First-principles data

| formula | space group | method | remark | result |
|---|---|---|---|---|
| B2 MgSc | Pm-3m | WC | - | unit cell volume 45.12 Å³; number of formula units Z 1 |
| TaTiN2 | P4/mmm | LDA | - | unit cell volume (4 atoms) 38.94 Å³ |
| RbFeMo₂O₈ | P-3m1 | HSE06 | - | unit cell volume (12 atoms) 216.2 Å³ |
| LaAlO3 | Imma | SevenNet-0 (machine-learned potential) | - | unit cell volume (Z = 4) 222.9 Å³ |
| HfTe₂ | P-3m1 | vdW-DF-cx | - | unit cell volume (Z = 1) 89.46 Å³ |
| Mn₂Cl₃F | C2/m | r²SCAN+U+rVV10 | - | unit cell volume 539.3 Å³; number of atoms in the cell 24; volume per atom 22.47 Å³ |
| Hg₄SrAs₂ | R-3m | PET-MAD-S 1.6 (machine-learned potential) | - | unit cell volume (hexagonal axes, 21 atoms) 531.2 Å³; volume per atom 25.30 Å³ |
| MgHPO₃·6H₂O | R3 | r²SCAN+rVV10 | - | unit cell volume (hexagonal axes, Z = 3) 597.6 Å³ |
| SrCu₂P₂O₆ | I4/mcm | PBE | - | unit cell volume (44 atoms) 660.2 Å³ |
| Y₂CuAl₃ | P3m1 | PBEsol | - | unit cell volume (Z = 1) 120.3 Å³ |
| Mn₂Fe₃Ni₃ | R-3m | PBEsol | doubtful | unit cell volume (hexagonal axes) 248.3 Å³; number of formula units Z 3 |
| TiRhNiAl | F-43m | MACE-MPA-0 (machine-learned potential) | - | unit cell volume 218.9 Å³; number of atoms in the cell 16 |
| TaBr₄Cl | P-1 | HSE06 | - | unit cell volume 478.6 Å³; number of formula units Z 2 |
| Na₂LiTlP₂O₇ | C222₁ | r²SCAN+rVV10 | - | unit cell volume (52 atoms) 669.8 Å³; volume per atom 12.88 Å³ |
| Fe₃Ni₃P₂ | C2 | r2SCAN | - | unit cell volume (Z = 4) 355.8 Å³; volume per atom 11.12 Å³ |
| Hf3ZrO8 | Pmm2 | PBE | - | unit cell volume 137.2 Å³; number of formula units Z 1 |
| AgCu₂Al | P-3m1 | r2SCAN | - | unit cell volume 55.68 Å³; number of atoms in the cell 4 |
| Sb2CuSn | Fm-3m | PBE | - | unit cell volume (16 atoms) 392.8 Å³ |
| Al₂PAs | P3m1 | SevenNet-l3i5 (machine-learned potential) | - | unit cell volume 88.18 Å³; number of atoms in the cell 4; volume per atom 22.04 Å³ |
| NaPS₃ | R-3 | HSE06 | - | unit cell volume (hexagonal axes) 579.3 Å³; number of formula units Z 6 |
| Al₃As₂Sb | Pmn2₁ | HSE06 | - | unit cell volume (Z = 2) 299.1 Å³; volume per atom 24.92 Å³ |
| K₃VO₄ | I-42m | r²SCAN+rVV10 | - | unit cell volume 289.3 Å³; number of formula units Z 2 |
| BeCd₂S₃ | P-3m1 | LDA+U | - | unit cell volume 99.47 Å³; number of formula units Z 1; volume per atom 16.58 Å³ |
| ZnGaSnAs₃ | C222₁ | r²SCAN+rVV10 | - | unit cell volume (Z = 4) 579.6 Å³ |
| LaFe₃B₄O₁₂ | C2 | PBE+U | - | unit cell volume (Z = 2) 422.4 Å³ |
| CrSnS2 | Cm | r²SCAN+rVV10 | - | unit cell volume (Z = 2) 161.3 Å³ |
| Tl2NiPu3O12 | C2/m | r2SCAN | - | unit cell volume 601.2 Å³; number of atoms in the cell 36; volume per atom 16.70 Å³ |
| NaNi₃₄Zn₂₃GaGe₅ | Cmmm | r2SCAN | - | unit cell volume 1495 Å³; number of formula units Z 2 |
| SrNiCu₄ | P-6m2 | GAM | - | unit cell volume (6 atoms) 100.5 Å³; volume per atom 16.75 Å³ |
| Mg2Sc2Cu | I4/mmm | SCAN+rVV10 | - | unit cell volume 204.3 Å³; number of formula units Z 2 |
| Li₄OCl₂ | I4/mmm | r2SCAN | - | unit cell volume 184.6 Å³; number of atoms in the cell 14 |
| MnRu₂O₆ | P-31m | HSE06 | - | unit cell volume (9 atoms) 98.01 Å³ |